Computed values

## Rb3PdO2 in Pnnm, No. 58
r2SCAN+rVV10 results
energy above the hull (EAH): 55 meV/atom
cohesive energy: 3.10 eV per atom
density: 4.47 g/cm³

## C18H48GeSi4 in R3, No. 146
r2SCAN+rVV10 results
energy above the hull (EAH): 61 meV/atom
cohesive energy: 4.06 eV per atom
density: 1.20 g/cm³